## ClCsF3Sb (No. 121), electron transport
r²SCAN with spin–orbit coupling results
Seebeck coefficient at 600 K (doping 1e+18 per cm³): -724 μV/K
Seebeck coefficient at 600 K (doping 1e+19 per cm³): -526 μV/K
Seebeck coefficient at 600 K (doping 1e+20 per cm³): -327 μV/K
Seebeck coefficient at 600 K (doping 1e+21 per cm³): -125 μV/K

## B2C2Y (No. 127), electron transport
HSE06 with spin–orbit coupling results
Seebeck coefficient at 600 K (doping 1e+18 per cm³): -9 μV/K
Seebeck coefficient at 600 K (doping 1e+19 per cm³): -9 μV/K
Seebeck coefficient at 600 K (doping 1e+20 per cm³): -8 μV/K
Seebeck coefficient at 600 K (doping 1e+21 per cm³): -7 μV/K

## La3S6Y (No. 148), electron transport
r²SCAN with spin–orbit coupling results
Seebeck coefficient at 600 K (doping 1e+18 per cm³): -736 μV/K
Seebeck coefficient at 600 K (doping 1e+19 per cm³): -537 μV/K
Seebeck coefficient at 600 K (doping 1e+20 per cm³): -338 μV/K
Seebeck coefficient at 600 K (doping 1e+21 per cm³): -134 μV/K

## BiIn (No. 129), electron transport
HSE06 with spin–orbit coupling results
Seebeck coefficient at 600 K (doping 1e+18 per cm³): 44 μV/K
Seebeck coefficient at 600 K (doping 1e+19 per cm³): 43 μV/K
Seebeck coefficient at 600 K (doping 1e+20 per cm³): 33 μV/K
Seebeck coefficient at 600 K (doping 1e+21 per cm³): -58 μV/K

## Ba4Ti3O10 (I4/mmm), electrons
HSE06 with spin–orbit coupling results
Seebeck coefficient at 600 K (doping 1e+18 per cm³): -597 μV/K
Seebeck coefficient at 600 K (doping 1e+19 per cm³): -399 μV/K
Seebeck coefficient at 600 K (doping 1e+20 per cm³): -204 μV/K
Seebeck coefficient at 600 K (doping 1e+21 per cm³): -57 μV/K

## Cu2GeMgSe4 (No. 121), electron transport
r²SCAN with spin–orbit coupling results
remark: The undoped crystal's own electrons and holes change the coefficient by 10 μV/K or more up to 10¹⁸ per cm³ at 600 K and up to 10¹⁹ at 900 K, and the second set's often at heavier doping and lower temperature too. Those values hang on the gap, and on giving electrons and holes the same relaxation time. r2SCAN usually makes a gap too narrow. HSE06 gives these bands a gap of 1.15 eV
Seebeck coefficient at 600 K (doping 1e+18 per cm³): -299 μV/K
Seebeck coefficient at 600 K (doping 1e+19 per cm³): -158 μV/K
Seebeck coefficient at 600 K (doping 1e+20 per cm³): -106 μV/K

## IrSSn (No. 14), mobile holes (h⁺)
r²SCAN with spin–orbit coupling results
remark: The undoped crystal's own electrons and holes change the coefficient by 10 μV/K or more up to 10¹⁹ per cm³ at 600 K and up to 10¹⁹ at 900 K, and the second set's often at heavier doping and lower temperature too. Those values hang on the gap, and on giving electrons and holes the same relaxation time. r2SCAN usually makes a gap too narrow. HSE06 gives these bands a gap of 0.70 eV
Seebeck coefficient at 600 K (doping 1e+18 per cm³): 146 μV/K
Seebeck coefficient at 600 K (doping 1e+19 per cm³): 275 μV/K
Seebeck coefficient at 600 K (doping 1e+20 per cm³): 137 μV/K
Seebeck coefficient at 600 K (doping 1e+21 per cm³): 53 μV/K